ordered Al0.75In0.25Sb in P-43m, no. 215 | r²SCAN | formation energy: -0.3 eV per atom
In2Te3 in Imm2, no. 44, T/K = 300 | r2SCAN+rVV10 | median speed (heat carriers along the worst direction): 0.84 km/s | median lifetime (heat carriers along the worst direction): 17 ps
Mn2Br3Cl in C2/m | r2SCAN+U+rVV10 | layer net moment: 10 μB per formula unit | layer thickness between outermost nuclei: 3.28 Å | layer spacing in the crystal: 6.20 Å | shortest contact between layers: 3.83 Å
Hg2NpO4 in P-1 | r2SCAN+rVV10 (remark: without scattering by spins) | lattice thermal conductivity along a at 300 K by the Boltzmann equation in r2SCAN: 4.38 W/(m K) | lattice thermal conductivity along b at 300 K by the Boltzmann equation in r2SCAN: 1.84 W/(m K) | lattice thermal conductivity along c at 300 K by the Boltzmann equation in r2SCAN: 2.93 W/(m K) | mean lattice thermal conductivity with one isotope of each element at 300 K by the Boltzmann equation in r2SCAN: 2.82 W/(m K) | lattice thermal conductivity in its best direction at 300 K by the Boltzmann equation in r2SCAN: 4.91 W/(m K)
Ba2AgSn in Fm-3m, no. 225 | r²SCAN | interband ε2 (0.5 eV): 6.0 | interband ε2 (0.75 eV): 6.3 | interband ε2 (1 eV): 3.5 | interband ε2 (1.25 eV): 6.5 | interband ε2 (1.5 eV): 15 | interband ε2 (2 eV): 13
TiVMoPt in F-43m, no. 216 | r²SCAN | reflectance (450 nm): 64 % | reflectance (550 nm): 65 % | reflectance (633 nm): 62 % | reflectance (650 nm): 62 %
BiAuCl4 in C2/c, no. 15 | r2SCAN+rVV10 | calculated least direct gap: 2.89 eV | calculated band gap with spin-orbit coupling: 1.75 eV
γ-Li3PS4, T/K = 600 | r²SCAN | frequency below which heat is carried (50%): 47 cm-1 | frequency below which heat is carried (90%): 129 cm-1
Cr(NH3)2F3 in C2/m, no. 12 | r2SCAN+SOC | magnetic anisotropy constant: 0.044 MJ/m³ | magnetic anisotropy energy: 0.027 meV per magnetic atom
YAgSe2 in C2/m, -1.5% biaxial strain in the (100) plane | PET-MAD-S 1.6 (machine-learned potential) | energy relative to the unstrained cell: 3.255 meV/atom | mean in-plane stress, positive in tension: -1.338 GPa
ordered Zr0.5Ti0.5O2 in P2/c, no. 13, Nb at the Zr position | r2SCAN with HSE06 band edges (remark: further charges may be stable) | unpaired electrons (charge +1): 0.00 | unpaired electrons (charge 0): 1
Ba3Sc2Cr2As2O5 in I4/mmm | r²SCAN | mean Bader basin volume (Ba): 23.8 Å³ | mean Bader basin volume (Sc): 9.1 Å³ | mean Bader basin volume (Cr): 14.3 Å³ | mean Bader basin volume (As): 30.4 Å³ | mean Bader basin volume (O): 14.5 Å³